First-principles data

We ran r²SCAN+U fit to orders, mean field on Ga₃MoO₆ (R3̄, no. 148) (transition: Néel) and found that its MFA antiferromagnetic transition temperature T_N by energy-mapping analysis is 1862 K.
When Co₂PtS₃ (P4̄m2, no. 115) is calculated with r²SCAN+rVV10 fit to orders, mean field, the MFA antiferromagnetic transition temperature T_N by energy-mapping analysis is 617 K.
We ran r²SCAN+U+rVV10 fit to orders, mean field on β-nickel hydroxide and found that its MFA antiferromagnetic transition temperature T_N by energy-mapping analysis is 26 K.
We ran r²SCAN+rVV10 fit to orders, mean field on FeOF (Pca21) (transition: Néel) and found that its MFA antiferromagnetic transition temperature T_N by energy-mapping analysis is 1225 K.
When TiVCl₄ (P2/c, no. 13) (transition: Néel) is calculated with r²SCAN+U+rVV10 fit to orders, mean field, the MFA antiferromagnetic transition temperature T_N by energy-mapping analysis is 607 K.